Simulation summary

[DFT (r2SCAN)] Pt2Cu2Al (space group I4/mmm): unit-cell volume = 133.2 Å³, number of atoms in the cell = 10
[DFT (r2SCAN)] Al3BN4 (space group R3m): cell volume V (hexagonal axes, Z = 3) = 224.0 Å³
[DFT (LDA)] PuNi2Si2 (space group I4/mmm): conventional cell volume = 141.5 Å³, number of formula units Z = 2
[EAM (force field)] CoTa2 (space group Fm-3m): cell volume V (Z = 4) = 203.3 Å³
[DFT (r2SCAN)] BSi2As (space group I-42d): volume of the conventional unit cell = 259.6 Å³, number of atoms in the cell = 16
[DFT (PBEsol)] ordered PbZr0.5Ti0.5O3 (space group P4/mmm): unit cell volume = 131.9 Å³, number of atoms in the cell = 10, volume per atom = 13.19 Å³
[PBE0] L10 PtHg: volume of the unit cell = 35.10 Å³, number of formula units Z = 1
[DFT (PBEsol)] Ti4W5 (space group I4/mmm): cell volume = 284.2 Å³, number of formula units Z = 2, volume per atom = 15.79 Å³
[DFT (PBEsol)] nickel tungstate (space group P2/c) (remark: not the ground state): unit-cell volume (12 atoms) = 124.7 Å³
[HSE06+D3(BJ)] Lu2PbI2 (space group R-3m): cell volume (hexagonal axes, Z = 3) = 485.3 Å³
[MACE-MPA-0 (machine-learned potential)] AuCuSn2 (space group P-6m2): unit cell volume = 172.8 Å³, number of atoms in the cell = 8
[PET-MAD-S 1.6 (machine-learned potential)] KTiPBr2 (space group P-6m2): unit cell volume = 141.6 Å³, number of atoms in the cell = 5
[DFT (r2SCAN)] lanthanum niobate (space group P-4m2): volume of the unit cell = 75.51 Å³, number of atoms in the cell = 6
[DFT (r2SCAN)] MgPt15Si24 (space group P3m1): volume of the unit cell = 643.6 Å³, number of atoms in the cell = 40, volume per atom = 16.09 Å³
[DFT (r2SCAN)] GdZnGa (space group P63/mmc): unit-cell volume = 122.8 Å³, number of atoms in the cell = 6, volume per atom = 20.47 Å³
[DFT (r2SCAN)] Sc2TiAl3 (space group Imma): unit-cell volume (Z = 4) = 436.6 Å³, volume per atom = 18.19 Å³
[PET-OMAD-S (machine-learned potential)] ordered In0.5Al0.5P (space group R3m): conventional cell volume (hexagonal axes) = 548.1 Å³, number of atoms in the cell = 24
[r2SCAN+rVV10] MgZn2P2 (space group P42/nmc): unit cell volume = 193.8 Å³, number of atoms in the cell = 10, volume per atom = 19.38 Å³
[DFT (LDA)] InGa2N2As (space group P3m1): conventional cell volume (Z = 1) = 94.47 Å³, volume per atom = 15.75 Å³
[DFT (r2SCAN)] Cs2SnBrI3 (space group Immm): volume of the conventional unit cell (Z = 2) = 702.1 Å³
[DFT (PBE)] AlCu (space group R-3m): cell volume (hexagonal axes, 6 atoms) = 82.86 Å³
[DFT (r2SCAN)] La3Ga2 (space group P4/mbm): cell volume = 298.9 Å³, number of formula units Z = 2
[BEEF-vdW] Zn3CdHg2O6 (space group Cm): conventional cell volume = 333.5 Å³, number of atoms in the cell = 24
[DFT (r2SCAN)] Cs3Cd4As4 (space group I4/mmm): volume of the conventional unit cell (Z = 2) = 683.3 Å³